First-principles data

## ZrGe [Cmcm]
PET-OMAD-S (machine-learned potential) results
incompressibility: 123 GPa

## Zn2SiS4 [I-4]
r2SCAN+rVV10 results
incompressibility: 56 GPa

## Ru5FeNb4 [C2/m]
r²SCAN results
incompressibility: 236 GPa

## InPdF6 [P-1]
r²SCAN results
incompressibility: 34 GPa

## Zr4CNS2 [P-3m1]
r²SCAN results
incompressibility: 174 GPa

## Pd2SrP2 [P4/mmm]
r²SCAN results
incompressibility: 100 GPa

## cubic InSc3
SevenNet-0 (machine-learned potential) results
incompressibility: 65 GPa

## GaCu3Ca4 [Pmm2]
PBEsol results
incompressibility: 40 GPa

## BiMn2F9 [P-3m1]
PET-OMat-S (machine-learned potential) results
incompressibility: 78 GPa

## Ti2Fe2CoRhAl2 [P-4m2]
r²SCAN results
incompressibility: 209 GPa

## BaSn2F11 [Cmmm]
r²SCAN results
incompressibility: 42 GPa

## MgV2Pd9 [P4/mmm]
r²SCAN results
incompressibility: 168 GPa

## Mo2ScFeMg2O8 [Pmma]
r2SCAN+U results
incompressibility: 164 GPa

## Al5N2P2As [Imm2]
PBEsol results
incompressibility: 114 GPa

## Zn6Ir2Mg [R-3m]
r²SCAN results
incompressibility: 148 GPa

## C16H38I2N4O2 [P-1]
r2SCAN+rVV10 results
incompressibility: 13 GPa

## InSc2N3 [I4/mmm]
PET-OMat-S+D3(BJ) (machine-learned potential) results
incompressibility: 189 GPa

## Ca2SF2 [P-3m1]
SevenNet-l3i5 (machine-learned potential) results
incompressibility: 61 GPa

## Fe4(P4O13)(PO4)(P2O7) [P-1]
r2SCAN+U results
incompressibility: 85 GPa

## Ga3CuMg3 [C2/m]
r²SCAN results
incompressibility: 64 GPa

## ZnPt2Y2 [Immm]
r²SCAN results
incompressibility: 119 GPa

## CsCu2PaSe4 [C2/m]
r²SCAN results
incompressibility: 26 GPa

## Pt3CoY2Si4 [P-4m2]
SevenNet-l3i5 (machine-learned potential) results
incompressibility: 151 GPa

## YAu [Cmcm]
PET-OMat-S (machine-learned potential) results
incompressibility: 80 GPa

## NbSc2Si2 [P4/mbm]
r²SCAN results
incompressibility: 116 GPa

## Ni3CrP4 [Pm]
r²SCAN results
incompressibility: 138 GPa

## Ba2SrCa7Mg2 [I4mm]
PBEsol results
incompressibility: 16 GPa

## RhRuMnGe [F-43m]
r²SCAN results
incompressibility: 220 GPa

## LiPO3 [P21/c]
r²SCAN results
incompressibility: 35 GPa
experimental value: LiPO3 (amorphous): bulk modulus 35.1 GPa (293 K)

## HfSi [I4_1/amd]
r²SCAN results
incompressibility: 161 GPa

## ScPd2Al3 [P6/mmm]
r²SCAN results
incompressibility: 128 GPa

## FeLaCN [P4/nmm]
r²SCAN results
incompressibility: 164 GPa